Calculated properties

r2SCAN+D3(BJ) predicts that CaSrP2Te3Se3 (P1) has a direction-averaged hole mass mh (harmonic mean) of 0.983 m0.
rVV10 predicts that ordered TiS0.5SeTe0.5 (P3m1) (remark: without LO-TO splitting) has a highest phonon wavenumber at q = 0 (without LO–TO splitting) of 321 cm^-1.
DFT-PBEsol predicts that ordered Ba0.5Ca0.5IrN (P-4m2) has an E_form of -0.63 eV per atom.
DFT-r2SCAN predicts that AgAlGeO4 (I-4) has an elastic shear modulus of 26.3 GPa, a modulus of elasticity of 71.0 GPa, a Poisson's ratio of 0.35, a mass density of 4.50 g/cm^3, a bulk modulus B of 78.3 GPa and a universal anisotropy factor AU of 0.37.
r2SCAN+rVV10 with HSE06 band edges gives a molybdenum(110)/lithium phosphate (010) stack a Schottky barrier Φn of 3.73 eV.
DFT-r2SCAN predicts that Ba2Zn3Ga4Al (P-4m2) has a real part of the dielectric function at 633 nm of 0.56 and an imaginary relative permittivity (2nk) at 633 nm of 20.
DFT-r2SCAN predicts that ordered LaIr2In0.5Ga1.5 (P-4m2) has an average interband contribution to Im(ε) in the 800–2500 nm range of 31.
DFT-r2SCAN gives Sr3Al5 (P63/mmc) a hyperbolic window width of 0.00 eV and an average interband contribution to Im(ε) in the 800–2500 nm range of 31.